Computed values

LDA gives ordered Ga0.5Al0.5As0.5Sb0.5 in P3m1 (on the lattice of GaAlPSb) a G_H of 35.88 GPa, a VRH Young's modulus of 93.39 GPa, a second-order elastic constant C11 of 128.5 GPa, a second-order elastic constant C12 of 56.27 GPa, a second-order elastic constant C13 of 43.59 GPa and a second-order elastic constant C33 of 162.7 GPa.
r2SCAN with HSE06 band edges predicts that Cu on the Ga site (CuGa) in silver copper gallium selenide AgCuGa2Se4 in I-4 (site 2d at 0 0.5 0.75, in the growth that favours it most) (remark: further charges may be stable) has a midgap formation energy of 0.38 eV.
r2SCAN predicts that Fe6RhPt5 in Immm has a Fe-3d N(E_F) per eV per Fe atom of 0.97, a Rh-4d N(E_F) per eV per Rh atom of 0.43 and a Pt-5d N(E_F) per eV per Pt atom of 0.25.
HSE06 predicts that the strontium zirconium vanadium oxide Sr2ZrVO6 in P-1 has a calculated bandgap energy of 2.37 eV.